LaHgPb (P6_3mc, hexagonal) by OFR2 → unit cell volume 168.6 Å³, number of formula units Z 2
Al4Te4BrClI2 (P1, triclinic) by r²SCAN+D3(BJ) → unit cell volume 424.5 Å³, number of atoms in the cell 12
RbBa7Ta16O48 (P-31m, trigonal) by r²SCANh → unit cell volume (Z = 1) 1128 Å³, volume per atom 15.67 Å³
TaW4IrB2 (I4/mcm, tetragonal) by DFT (PBE) → cell volume V (32 atoms) 435.8 Å³, volume per atom 13.62 Å³
tetragonal SrSnO3 (I4/mcm) by RPBE → unit cell volume 286.5 Å³, number of formula units Z 4
Hg6STe5 (P3m1, trigonal) by DFT (r2SCAN) → volume of the unit cell (Z = 1) 408.2 Å³, volume per atom 34.01 Å³
Ca4Ti3GeO12 (P2_1/c, monoclinic) by DFT (r2SCAN) → unit cell volume 437.6 Å³, number of atoms in the cell 40
KLiMgSbP (P4/nmm, tetragonal) by rev-vdW-DF2 → unit cell volume 232.3 Å³, number of atoms in the cell 10
Zr3MoSe6 (R-3, rhombohedral) by PET-OMat-S (machine-learned potential) → unit cell volume (hexagonal axes, 30 atoms) 675.5 Å³
Sr2TiSnO6 (Fm-3m) by DFT (PBEsol) → unit cell volume 504.5 Å³, number of atoms in the cell 40
B2 nitinol (Pm-3m, cubic) by optB86b-vdW → unit cell volume 26.64 Å³, number of formula units Z 1, volume per atom 13.32 Å³
B20 cobalt monosilicide by DFT (r2SCAN) → cell volume V (Z = 4) 84.21 Å³
GaMoO2 (P2/c, monoclinic) by DFT (r2SCAN) → volume of the unit cell 92.00 Å³, number of formula units Z 2
Cu3Ag (I4/mmm, tetragonal) by DFT (r2SCAN) → volume of the conventional unit cell (8 atoms) 103.5 Å³, volume per atom 12.94 Å³
Na2PbSnCl6 (R3, rhombohedral) by DFT (r2SCAN) → unit cell volume (hexagonal axes, Z = 3) 860.1 Å³
YCo13 (Fm-3c) by DFT (r2SCAN) → unit-cell volume (112 atoms) 1374 Å³